Computed values

## NaPdUS3 (Cmcm, no. 63)
r2SCAN meta-GGA results
m_e*[100]: 3.0 m_e
electron effective mass m_e* along the b direction: 8.3 m_e
m_e*[001]: 9.8 m_e

## Y6Sn2SbSe3 (C2/m, no. 12)
r²SCAN+rVV10 results
stiffness matrix element C11: 152 GPa
stiffness matrix element C12: 27.1 GPa
stiffness matrix element C13: 22.8 GPa
stiffness matrix element C22: 113 GPa
stiffness matrix element C23: 59.2 GPa
stiffness matrix element C33: 120 GPa

## Ta5Co (Cmmm)
r2SCAN meta-GGA results
total magnetic moment per atom: 0.1 Bohr magnetons per atom

## ordered Bi2Te2.5S0.5 (Cm, no. 8)
HSE06 with spin–orbit coupling results
undoped Seebeck coefficient at room temperature: -17 μV K⁻¹
undoped Seebeck coefficient at 600 K: -14 μV K⁻¹
undoped Seebeck coefficient at 900 K: -12 μV K⁻¹